Cd2ZnSe3 (Cc)
functional: strained cells' levels (r2SCAN, without spin-orbit coupling)
hole deformation potential: 1.9 eV

lithium molybdenum oxide (LiMoO2) (P-1), temperature: 900, bands: hse06, carriers: holes, doping: 19
functional: strained cells' levels (r2SCAN, without spin-orbit coupling)
hole deformation potential: 2.6 eV